Computed values

Al1 Bi1 Ir1 O6 (P$\bar{3}$1c), 600 K by r²SCAN -> median mean free path of heat-carrying phonons 8.0 nm, median group velocity v$_g$ of the heat carriers 2.2 km s⁻¹, median τ$_{ph}$ (heat carriers) 4.2 ps
Ca3AuN (Pm-3m), +2.4% uniaxial strain along [001] by HSE -> minimum optical phonon frequency ω$_{min}$ at the Γ point (imaginary modes negative) 64.42 cm⁻¹
Ba3 Cu2 Zn1 (P4/mmm) by r²SCAN -> (ρλ)_max (worst transport axis) 17.1 ×10⁻¹⁶ Ω m²
In2 Te6 Zn3 (C2), temperature: 300 by Boltzmann equation in r2SCAN+U -> average κ$_{lat}$ (r2SCAN+U, 300 K) 3.70 W/m·K, minimum over directions of the lattice thermal conductivity κ$_l$ at 300 K from Boltzmann transport using r2SCAN with a Hubbard U correction 3.56 W/m·K, lattice thermal conductivity anisotropy κ$_{max}$/κ$_{min}$ at 300 K (r2SCAN+U, BTE) 1.12, mean fractional linewidth ⟨Γ/ω⟩ at T = 300 K from the r2SCAN+U phonon Boltzmann equation 1.18 %, relative contribution of phonon coherences to the lattice thermal conductivity at 300 K (BTE, r2SCAN+U) 1.76 %
B1 Br1 Cd1 F4 (C2/m) by r2SCAN+rVV10 -> number of electrons in occupied 4d states per Cd atom 10, VBM-referenced center of mass of the occupied Cd 4d partial DOS -6.73 eV, number of electrons in occupied 2p states per B atom 0.8, VBM-referenced center of mass of the occupied B 2p partial DOS -6.62 eV, number of electrons in occupied 4p states per Br atom 5.5, VBM-referenced center of mass of the occupied Br 4p partial DOS -0.74 eV
strontium bromate (Sr(BrO$_3$)$_2$) (Cc) by r²SCAN -> calculated direct band gap deformation potential ∂E$_g$,dir/∂ln V 2.04 eV, bulk modulus (K) 31.0 GPa
Ge2 La1 Mn1 Ti1 (I$\bar{4}$m2), (100) surface plane, film thickness 4.1 Å by r²SCAN (remark: doubtful) -> magnetic moment 0.30 μB per atom
Pt1 Si1 Y1 (Pnma) by r²SCAN -> elastic stiffness constant C$_{11}$ 200 GPa, elastic stiffness constant C$_{12}$ 77.9 GPa, elastic stiffness constant C$_{13}$ 92.1 GPa, elastic stiffness constant C$_{22}$ 255 GPa, elastic stiffness constant C$_{23}$ 127 GPa, elastic stiffness constant C$_{33}$ 224 GPa
Hf1 N3 Y2 (P$\bar{3}$m1) by GGA-PBEsol (remark: doubtful: two programs disagree under PBEsol) -> formation energy -1.90 eV/atom
In2 Ni3 Sn1 (P6/mmm) by r²SCAN -> number of electrons in occupied 5s states per Sn atom 1.5, occupied Sn 5s band centre relative to E$_F$ -7.74 eV, number of electrons in occupied 5p states per Sn atom 2.5, occupied Sn 5p band centre relative to E$_F$ -3.67 eV
In1 Mg8 Pd2 (C2/m) by r²SCAN -> formation energy -0.34 eV/atom
Nb1 Zn2 (P6$_3$/mmc) by r²SCAN -> volume per atom 14.8 Å³ per atom
BaZnIn2Sn (I4mm) by PBEsol + spin-orbit coupling -> electron-phonon coupling parameter λ$_{ep}$ 0.28, proportion of the total e-ph coupling strength λ carried by the three lowest-lying branches 33 %, T$_c$ 0.00 K, T$_c$^aniso 0.00 K, renormalized Sommerfeld coefficient γ$_0$(1 + λ$_{ep}$) 3.3 mJ/(K² mol of formula units), N_↑(E$_F$) + N_↓(E$_F$) 0.22 per eV per atom
Mg4V2O9 (P-3c1) by r²SCAN -> wavenumber of the highest-lying longitudinal polar phonon 823 cm⁻¹
C3 Hf1 Nb2 (P$\bar{3}$m1), (10$\bar{1}$0) surface plane, film thickness 11.0 Å by GGA-PBEsol -> specific surface energy 3.87 J/m2
Ba1 Ge2 Mg3 (C2/m) by r²SCAN -> bulk modulus B$_0$ 45 GPa
Au2 Mg3 Zn9 (Immm) by r²SCAN -> formation energy -0.13 eV/atom
Pt1 Si1 Ti1 (P6$_3$mc) by r²SCAN -> density of states within about 0.2 eV of the Fermi energy 0.314 states/eV per atom, Hill shear modulus 76.14 GPa, Hill-averaged Young's modulus 199.4 GPa, E − E(Pnma) 73.06 meV atom⁻¹, ν (Hill average) 0.309, aggregate compressional wave velocity V$_P$ 5.317 km s⁻¹
Ag2 Au1 Br6 In1 (R3) by r2SCAN+rVV10 -> formation energy -0.55 eV/atom
Y6Ru5Ag, (001) film, about 7 Å thick ({110} on the underlying cubic axes), with Rh for the outermost Ru by GGA-PBEsol -> E$_{vac}$ − E$_F$ 3.59 eV
B3 Ir1 (P$\bar{6}$m2) by LDA -> density of states within about 0.2 eV of the Fermi energy 0.397 states/eV per atom, Fermi-surface average of v$_F$ 5.811 10⁵ m/s
NiTeSe4 (C2/m) by r2SCAN+rVV10 -> shear modulus μ 13.6 GPa, E 36.7 GPa, Poisson's ratio ν 0.35, ρ$_{calc}$ 6.12 g cm⁻³, bulk modulus (K) 37.5 GPa, universal elastic anisotropy (A$_U$) 3.2
Ir2 Ti1 V1 (P4/mmm) by r²SCAN -> free-carrier plasma frequency 4.80 eV, v$_F$,rms 4.28 ×10⁵ m/s, ρλ 10.4 ×10⁻¹⁶ Ω m², lowest free-carrier plasma energy 4.60 eV, max. plasma freq. 5.19 eV, electrical resistivity times electron mean free path (ρ·λ) for transport along the best axis 9.27 ×10⁻¹⁶ Ω m²
Ba3 Ge1 O5 (I4/mcm), conduction-band electrons by HSE06 + spin-orbit coupling -> Seebeck coefficient at 300 K and a carrier concentration of 1e+18 cm⁻³ -381 μV K⁻¹, Seebeck coefficient at 300 K and a carrier concentration of 1e+19 cm⁻³ -193 μV K⁻¹, Seebeck coefficient at 300 K and a carrier concentration of 1e+20 cm⁻³ -60 μV K⁻¹, Seebeck coefficient at 300 K and a carrier concentration of 1e+21 cm⁻³ -72 μV K⁻¹
Tl6TeS2 (P31m) by r²SCAN -> high-frequency relative permittivity 12.85
WMo (Fd-3m) by PET-MAD-S 1.6 (machine-learned potential) -> volume per atom 15.8 Å³ per atom
In1 Se1 Te1 (P2$_1$/c) by r2SCAN and r2SCAN+rVV10 -> high-frequency relative permittivity 12.7, lattice contribution to the static dielectric constant 9.34, real part of the refractive index 3.56, linear birefringence 1.228, sub-bandgap reflectance 0.315, electronic contribution to the polarizability 17.5 Å³ per formula unit
Ba1 Pd5 (P6/mmm) by r²SCAN -> bare Drude plasma energy 4.19 eV, smallest principal Drude plasma energy ħω_p 3.78 eV, lowest plasmon energy 7.39 eV, Q$_{LSP}$ (−ε′/ε″) at 633 nm 0.42, solar-weighted absorptance of an optically thick sample 40 %, VLT (10 nm film) 29 %
θ-alumina, zirconium–vacancy pair moving on the aluminum sublattice, charge state -2 by r²SCAN -> migration barrier E$_m$ in the [0 1 0] direction 2.60 eV, upper-bound migration barrier for 2D percolation within the (1 0 0) plane 2.96 eV, migration barrier ΔE$_m$ in all three dimensions (upper limit) 3.82 eV
Ag3 La1 Zn2 (P6/mmm), neutral silver monovacancy ($\mathrm{V_{Ag}}$), relative to the pure elements, supercell of 36 atoms by HSE (remark: doubtful: it includes the strain energy of another functional's geometry) -> ΔE$_f$ 0.96 eV
wolframite-type InVO4 (P2/c), O vacancy, site 4g at 0.29 0.4 0.04 by r2SCAN with HSE06 band edges (remark: further charges may be stable) -> zero-phonon line for hole capture in charge state +1 2.42 eV, lattice relaxation energy for hole capture by the +1 charge state 0.68 eV, average vibrational quantum for hole capture by a center of charge +1 77 meV, Huang–Rhys factor (lower bound) for hole capture in the +1 charge state 8.8, classical nonradiative hole-trapping barrier (defect charge +1 before capture) 1.12 eV, PL peak position for radiative hole capture by the +1 charge state 1.75 eV
Ir1 La2 Pt3 Si4 (P$\bar{4}$m2), substitutional palladium on the platinum site ($\mathrm{Pd_{Pt}}$) (4-fold site), substituted fraction x = 1/12 by r²SCAN -> density of states within about 0.4 eV of the Fermi energy 0.456 states/eV per atom